Calculated properties

Task: estimate the r2SCAN+rVV10 result for CsIr2As2 (I4/mmm).
Answer: magnetic moment per formula unit 0.00 μB